At the HSE06 with spin–orbit coupling level, orthorhombic barium disilicide shows a undoped Seebeck coefficient with scattering by density of states (600 K) of 352 μV/K and a undoped Seebeck coefficient with scattering by density of states (900 K) of 214 μV/K.
According to HSE06 with spin–orbit coupling, BaMgGe (space group P4/nmm) has a undoped Seebeck coefficient with scattering by density of states (300 K) of 4 μV/K, a undoped Seebeck coefficient with scattering by density of states (600 K) of 0 μV/K and a undoped Seebeck coefficient with scattering by density of states (900 K) of -5 μV/K.
At the r²SCAN with spin–orbit coupling level, hexagonal Hf$_2$N$_2$Se (space group P6$_3$/mmc, no. 194) (remark: The undoped crystal's own electrons and holes change the coefficient by 10 μV/K or more up to 10¹⁸ per cm³ at 900 K, and the second set's often at heavier doping and lower temperature too. Those values hang on the gap, and on giving electrons and holes the same relaxation time. r2SCAN usually makes a gap too narrow) shows a undoped Seebeck coefficient with scattering by density of states (900 K) of -132 μV/K.
At the HSE06 with spin–orbit coupling level, tetragonal Ag$_2$AuAsS$_4$ (space group I$\bar{4}$, no. 82) shows a undoped Seebeck coefficient with scattering by density of states (600 K) of -691 μV/K and a undoped Seebeck coefficient with scattering by density of states (900 K) of -441 μV/K.
According to HSE06 with spin–orbit coupling, orthorhombic BaCu$_2$SiTe$_4$ (space group I222, no. 23) has a undoped Seebeck coefficient with scattering by density of states (300 K) of -446 μV/K, a undoped Seebeck coefficient with scattering by density of states (600 K) of -250 μV/K and a undoped Seebeck coefficient with scattering by density of states (900 K) of -188 μV/K.